DFT results

| Compound | Symmetry | Case | Functional | Remark | Result |
|---|---|---|---|---|---|
| orthorhombic Al$_2$Mg$_3$Sc$_2$ | #65 | - | DFT (r2SCAN) | - | formation energy -0.25 eV atom⁻¹ |
| trigonal La$_2$O$_3$(0001) on top of rhombohedral TlErS$_2$(0001) | - | - | r2SCAN+rVV10 with HSE06 band edges | 4f levels left out | barrier height for holes going from La$_2$O$_3$ to TlErS$_2$ -2.30 eV; barrier height for electrons going from TlErS$_2$ to La$_2$O$_3$ 1.16 eV |
| U2Ti | P6/mmm | (0001) surface, ending in half a plane of Ti over 2 U | DFT (r2SCAN) | - | surface energy γ 2.32 J/m^2 |
| cubic RbNaTe | #216 | - | DFT (PBEsol) | - | Voigt–Reuss–Hill shear modulus 3.28 GPa; VRH Young's modulus 9.20 GPa; C$_{11}$ 25.74 GPa; C$_{12}$ 10.17 GPa; C$_{44}$ 1.68 GPa |
| cubic GaSb | - | gallium–antimony divacancy (V$_\text{Ga}$–V$_\text{Sb}$) | hybrid DFT (HSE06) | v_Sb can rearrange into a lower defect | pair binding energy (energy cost of separating the pair) for E$_F$ at the VBM 1.82 eV; pair binding energy (energy cost of separating the pair) for E$_F$ at midgap 1.72 eV; pair binding energy (energy cost of separating the pair) for neutral defects 2.33 eV |
| tetragonal SnPbTe$_2$ | #123 | Te 3d5/2 XPS peak | hybrid DFT (HSE06) | - | binding energy with respect to the top of the valence band 569.63 eV |
| monoclinic Yb$_2$RaF$_8$ | #12 | - | hybrid DFT (HSE06) | - | computed E$_g$ (direct) 6.42 eV |
| tetragonal TaTlK$_2$Se$_4$ | #121 | ε$_{biax}$ = -1.2% in the (001) plane | HSE06+BSE | - | E$_b$^exc of the direct-exciton ground state 0.478 eV; spectral position of the lowest-energy bright exciton 2.502 eV |
| tetragonal Ni$_5$La$_2$C$_3$ | #127 | - | DFT (r2SCAN) | - | V$_{zz}$ at the La nucleus 7.16 ×10²¹ V/m²; La-site field-gradient asymmetry parameter 0.73; modulus of the lanthanum nuclear quadrupole coupling e²Qq/h 35.7 MHz; highest nuclear quadrupole resonance frequency of lanthanum 7.21 MHz |
| rhombohedral Bi$_2$FeCaO$_6$ | #146 | - | PBEsol+SOC | - | largest local magnetic moment (spin contribution) 1.624 Bohr magnetons; largest single-atom μ$_{orb}$ (magnitude) 0.006 Bohr magnetons |
| orthorhombic PbFeO$_4$B | #62 | - | DFT (r2SCAN) | - | shear modulus (isotropic average) 35.9 GPa; aggregate Young's modulus 91.7 GPa; orientation-averaged Poisson's ratio 0.277; C$_{11}$ 61.2 GPa; C$_{12}$ 38.3 GPa; C$_{33}$ 118 GPa |
| cubic Ni$_3$Si(100)/tetragonal ZrGeO$_4$(001) junction | - | - | r2SCAN+rVV10 | - | shortest film–substrate distance 1.91 Å; interface dipole Δ 0.62 eV |